compound & space group & theory & result \\
\hline
pyrochlore Tm2V2O7 & - & DFT (r2SCAN) & unit cell volume (88 atoms) 969.8 Å³ \\
YbCo3P2 & Pmmn & DFT (r2SCAN) & volume of the conventional unit cell 458.3 Å³; number of formula units Z 6; volume per atom 12.73 Å³ \\
Mg4STe3 & P-4m2 & DFT-PBEsol & cell volume 241.5 Å³; number of atoms in the cell 8 \\
RbClO4 & P42/nmc & DFT (r2SCAN) & unit cell volume 209.9 Å³; number of formula units Z 2 \\
Cs4PbCl6 & R-3c & DFT-PBE & unit-cell volume (hexagonal axes) 2646 Å³; number of atoms in the cell 66 \\
VBeAl2 & P4/nmm & DFT-PBE & unit-cell volume (Z = 2) 105.4 Å³; volume per atom 13.17 Å³ \\
TiPo3O8 & Ia-3 & hybrid DFT (HSE06) & unit-cell volume 1291 Å³; number of atoms in the cell 96; volume per atom 13.45 Å³ \\
BaPd2P2 & P4/mmm & PET-OMat-S (machine-learned potential) & unit cell volume 106.6 Å³; number of atoms in the cell 5 \\
Mg3TiNi2 & Fd-3m & DFT (r2SCAN) & unit-cell volume 1540 Å³; number of atoms in the cell 96; volume per atom 16.04 Å³ \\
RhPt2Si6 & Immm & DFT (r2SCAN) & unit cell volume (18 atoms) 280.6 Å³ \\
Zr2SiGeO8 & Pmma & DFT (r2SCAN) & volume of the unit cell 257.5 Å³; number of formula units Z 2 \\
CoPtNi & P3m1 & DFT-PBEsol & cell volume 36.85 Å³; number of atoms in the cell 3 \\
PtAl5 & P-3m1 & PET-OMat-S (machine-learned potential) & volume of the conventional unit cell 96.74 Å³; number of atoms in the cell 6; volume per atom 16.12 Å³ \\
Ta6CN5 & P-31m & hybrid DFT (HSE06) & unit cell volume 126.6 Å³; number of formula units Z 1; volume per atom 10.55 Å³ \\
KLiO & Cmce & DFT (r2SCAN) & volume of the conventional unit cell 348.7 Å³; number of atoms in the cell 24 \\
V3Ni & Pm-3n & SevenNet-0 (machine-learned potential) & volume of the conventional unit cell (Z = 2) 102.5 Å³ \\
Ta2NbB2 & P4/mbm & DFT (r2SCAN) & cell volume (10 atoms) 125.8 Å³ \\
CuNi2F6 & C2/m & DFT-PBE & unit cell volume 209.5 Å³; number of atoms in the cell 18 \\
Rb2TiPoSe2 & C2/m & r2SCAN+rVV10 & volume of the conventional unit cell (Z = 4) 891.6 Å³; volume per atom 37.15 Å³ \\
NbNi2 & P6/mmm & hybrid DFT (HSE06) & unit-cell volume 38.33 Å³; number of atoms in the cell 3 \\
ZnSnS & P-3m1 & r2SCAN+rVV10 & unit cell volume 151.8 Å³; number of formula units Z 2; volume per atom 25.30 Å³ \\
bismuth trioxide & P4_2/nmc & DFT-PBE & cell volume (20 atoms) 359.8 Å³ \\
Pt7Au2 & P-31m & PET-MAD-S 1.6 (machine-learned potential) & unit cell volume (Z = 1) 142.7 Å³; volume per atom 15.85 Å³ \\
CaSnBi2 & P4/mmm & DFT-PBEsol & volume of the unit cell 114.0 Å³; number of formula units Z 1 \\
YS2Cl2 & P-1 & r2SCAN+rVV10 & unit cell volume 282.6 Å³; number of formula units Z 2 \\
Zr3Pd4Si4 & Immm & HSE12 & volume of the unit cell 351.3 Å³; number of formula units Z 2; volume per atom 15.97 Å³ \\
Co2HfZr2S8 & C2/m & DFT (LDA) & conventional cell volume 448.6 Å³; number of formula units Z 2; volume per atom 17.25 Å³ \\
In3GaAl2As5P & Cm & MS0 & unit-cell volume (24 atoms) 604.9 Å³ \\
La2TaNbO8 & P2 & DFT (r2SCAN) & unit cell volume 165.4 Å³; number of atoms in the cell 12 \\
RbAgS & I4/mmm & DFT (r2SCAN) & unit-cell volume 878.4 Å³; number of atoms in the cell 24 \\
LaCoN3 & P-1 & SevenNet-0 (machine-learned potential) & unit-cell volume (Z = 2) 155.5 Å³ \\
NiZn13 & C2/m & DFT (LDA) & cell volume V 357.2 Å³; number of formula units Z 2; volume per atom 12.76 Å³ \\